With r2SCAN with spin–orbit coupling, we obtain for CoSbP (P21/c) (remark: The undoped crystal's own electrons and holes change the coefficient by 10 μV/K or more up to 10¹⁸ per cm³ at 300 K, up to 10¹⁹ at 600 K and up to 10²⁰ at 900 K, and the second set's often at heavier doping and lower temperature too. Those values hang on the gap, and on giving electrons and holes the same relaxation time. r2SCAN usually makes a gap too narrow. HSE06 gives these bands a gap of 0.28 eV) a relaxation-time-normalized electrical conductivity of the undoped crystal along its most conductive axis at 300 K of 0.11 ×10¹⁸ per Ω m s, a relaxation-time-normalized electrical conductivity of the undoped crystal along its most conductive axis at 600 K of 2.0 ×10¹⁸ per Ω m s, a relaxation-time-normalized electrical conductivity of the undoped crystal along its most conductive axis at 900 K of 7.0 ×10¹⁸ per Ω m s, a second-largest eigenvalue of the σ/τ tensor at zero doping and 300 K of 0.043 ×10¹⁸ per Ω m s, a second-largest eigenvalue of the σ/τ tensor at zero doping and 600 K of 0.91 ×10¹⁸ per Ω m s and a second-largest eigenvalue of the σ/τ tensor at zero doping and 900 K of 3.4 ×10¹⁸ per Ω m s. Calculations on Zr3AlC2 MAX phase (P63/mmc) with HSE06 with spin–orbit coupling yield an undoped conductivity σ divided by scattering time τ at 300 K of 260 ×10¹⁸ per Ω m s, an undoped conductivity σ divided by scattering time τ at 600 K of 260 ×10¹⁸ per Ω m s and an undoped conductivity σ divided by scattering time τ at 900 K of 270 ×10¹⁸ per Ω m s. Calculations on tetragonal NiRhAs (P4/nmm, no. 129) with HSE06 with spin–orbit coupling yield a conductivity-to-relaxation-time ratio (undoped, a direction, 300 K) of 280 ×10¹⁸ per Ω m s, a conductivity-to-relaxation-time ratio (undoped, a direction, 600 K) of 280 ×10¹⁸ per Ω m s, a conductivity-to-relaxation-time ratio (undoped, a direction, 900 K) of 270 ×10¹⁸ per Ω m s, a ratio of c-axis electrical conductivity to relaxation time at 300 K without doping of 220 ×10¹⁸ per Ω m s, a ratio of c-axis electrical conductivity to relaxation time at 600 K without doping of 220 ×10¹⁸ per Ω m s and a ratio of c-axis electrical conductivity to relaxation time at 900 K without doping of 220 ×10¹⁸ per Ω m s. With HSE06 with spin–orbit coupling, we obtain for InSe (I4/mmm) an undoped conductivity σ divided by scattering time τ at 300 K of 0.26 ×10¹⁸ per Ω m s, an undoped conductivity σ divided by scattering time τ at 600 K of 2.5 ×10¹⁸ per Ω m s and an undoped conductivity σ divided by scattering time τ at 900 K of 6.7 ×10¹⁸ per Ω m s.